Ni3FeMn4 (space group No. 42) was studied in GGA-PBEsol (remark: doubtful), where its net magnetization equals 0.08 μB/atom.